First-principles data

Crystal  Symmetry  Case  lab value  Method  Remark  Result
calcium bismuth vanadium oxide (Ca2BiVO6)  Cmc21  -  -  r2SCAN  -  mean Bader charge (Ca) 1.62 e; mean Bader charge (Bi) 1.90 e; mean Bader charge (V) 2.22 e; mean Bader charge (O) -1.23 e
ordered In0.625Al0.375P  Cm  -  -  MACE-MPA-0 (machine-learned potential)  without LO-TO splitting  top optical phonon 417 cm-1
Ba3SnP3  P21/c  (100) surface, ending in half a plane of Ba over P  -  r2SCAN+rVV10  -  empty surface states below conduction bottom 0.19 eV; tensile surface stress averaged over directions 0.8 N/m
cesium lithium thallium chloride (Cs2LiTlCl6)  Fm-3m  -  -  PBEsol  without LO-TO splitting  top optical phonon 262 cm-1
Sr3Cr2O6  I4/mmm  -  -  r2SCAN+U  -  rms displacement along one axis at 0 K (Sr) 0.039 Å; rms displacement along one axis at 0 K (Cr) 0.036 Å; rms displacement along one axis at 0 K (O) 0.060 Å
barium iron antimonide (BaFe4Sb12)  Im-3  -  -  r2SCAN  -  electrons per atom (filled shells, Sb 5p) 3.4; band centre from the Fermi level (filled shells, Sb 5p) -3.11 eV
O8SSeTe2  Cm  under uniaxial strain of +1% in the [010] direction  -  PBEsol  -  theoretical smallest direct gap 2.790 eV
Pb(OH)I  Pnma  self-trapped electron  -  r2SCAN  -  trapping energy 0.04 eV; level below conduction band 0.71 eV; distortion energy 0.67 eV
hafnium zirconium carbide (Hf4ZrC4)  I4/m  -  -  PBEsol  -  volume 13.7 Å³/atom
rock salt calcium sulfide  Fm-3m  -  band gap 4.4 eV (indirect)  revTPSS  -  theoretical band gap 2.45 eV
F2H8N2O6P2  C2/c  -  -  r2SCAN+rVV10  -  electrons per atom (filled shells, N 2p) 3.8; band centre from the valence band top (filled shells, N 2p) -6.55 eV; electrons per atom (filled shells, H 1s) 0.4; band centre from the valence band top (filled shells, H 1s) -6.96 eV; electrons per atom (filled shells, P 3p) 1.1; band centre from the valence band top (filled shells, P 3p) -4.82 eV
ordered Mg0.125Cd0.875O  Cm  -  -  SevenNet-l3i5 (machine-learned potential)  -  volume 16.4 Å³/atom
Ti2MnPdPt2Al2  P-4m2  -  -  r2SCAN  -  nearest neighbours (Ti–Mn) 2.66 Å; nearest neighbours (Ti–Pt) 2.66 Å; nearest neighbours (Pd–Al) 2.67 Å; nearest neighbours (Pt–Al) 2.67 Å
tantalum molybdenum selenide (Ta2MoSe6)  C2/m  -  -  r2SCAN+rVV10  -  shear modulus 24.2 GPa; Young's modulus 60.9 GPa; Poisson ratio 0.26; density 7.79 g/cm³; hydrostatic bulk modulus 36.1 GPa; universal anisotropy index 4.7
intermetallic FeNi5  C2/m  -  -  r2SCAN  -  resistivity times mean free path along worst axis 8.92 ×10⁻¹⁶ Ω m²; spin polarisation of current 66 %
intermetallic MgCrZn4  F-43m  -  -  r2SCAN  -  unscreened plasma energy of free electrons 4.50 eV; lowest plasmon 13.21 eV; sunlight absorbed by an opaque piece 39 %; daylight through a 10 nm film 13 %; mean interband ε2 from 800 to 2500 nm 37
IrIn2  Fm-3m  -  -  BEEF-vdW  -  bulk modulus 97 GPa
Cs3P2S8Sm  P21/c  -  -  r2SCAN+rVV10  -  elastic constant (C44) 7.8 GPa; elastic constant (C55) 7.5 GPa; elastic constant (C66) 10.2 GPa; elastic constant (C15) -1.2 GPa; elastic constant (C25) -1.3 GPa; elastic constant (C35) 0.1 GPa
intermetallic MgW4Ir5  P4/mmm  -  -  r2SCAN  metallic, and in good metals electrons carry most of the heat  bulk over shear modulus 1.70; longitudinal sound speed 5.16 km/s; transverse sound speed 2.97 km/s; mean sound speed 3.29 km/s; Debye temperature 398 K; minimum lattice thermal conductivity 1.0 W/(m K)
ordered ZnGe0.5Si0.5As2  Pc  (010) face  -  r2SCAN  -  surface ionization energy 5.24 eV
intermetallic Hf4CoNi  I422  -  -  r2SCAN  -  plasma frequency 2.38 eV; rms Fermi velocity 2.57 ×10⁵ m/s; resistivity times mean free path 24.1 ×10⁻¹⁶ Ω m²; lowest plasma frequency 2.28 eV; highest plasma frequency 2.56 eV; resistivity times mean free path along best axis 20.3 ×10⁻¹⁶ Ω m²
intermetallic ScRhIn  Pnma  -  -  r2SCAN  -  nearest neighbours (Rh–In) 2.67 Å; nearest neighbours (Sc–Rh) 2.69 Å
NbSbSi  P4/nmm  -  -  r2SCAN  metallic, and in good metals electrons carry most of the heat  electronic thermal conductivity by Wiedemann Franz at 300 K 38 W/(m K); longitudinal sound speed 6.22 km/s; transverse sound speed 3.81 km/s; mean sound speed 4.20 km/s; Debye temperature 475 K; minimum lattice thermal conductivity 1.1 W/(m K)
ThGa  Pnma  -  -  r2SCAN  -  interband ε2 (0.5 eV) 47; interband ε2 (0.75 eV) 33; interband ε2 (1 eV) 38; interband ε2 (1.25 eV) 34; interband ε2 (1.5 eV) 32; interband ε2 (2 eV) 27
cesium niobium fluoride (Cs2NbF4)  I4/mmm  -  -  r2SCAN+D3(BJ)  -  volume 19.7 Å³/atom
HfF4  P42/m  -  HfF4 (C2/c): cohesive energy 5.97 eV per atom (heats of formation); HfF4 (monoclinic, C2/c): density 7.13 g/cm³, formation enthalpy -461.4 kcal/mol (298 K)  r2SCAN  -  energy above hull 0.0 meV/atom; cohesive energy 6.05 eV/atom; density 7.11 g/cm³; formation energy with spin-orbit coupling -4.071 eV/atom
Sc4Cu2AuZn  R-3m  -  -  r2SCAN  -  states at the Fermi level 0.70 per eV per atom
B2Lu2Na2O10Te  P21/c  -  -  r2SCAN  -  energy above hull 0.0 meV/atom; cohesive energy 5.80 eV/atom; density 5.91 g/cm³; formation energy with spin-orbit coupling -2.623 eV/atom
intermetallic HfAuIn  F-43m  -  -  r2SCAN  -  Frohlich binding (hole) 5 meV; Frohlich binding (electron) 3 meV
cesium calcium lead bromide (Cs2CaPbBr6)  Fm-3m  -  -  HSE06  -  theoretical smallest direct gap 4.651 eV; hole mass (harmonic mean over directions) 1.216 m_e
intermetallic MgYPt2  P4/mmm  -  -  HSE06  -  bulk modulus 121 GPa
actinium magnesium hydride (AcMg2H7)  P41212  -  -  r2SCAN  -  volume 10.3 Å³/atom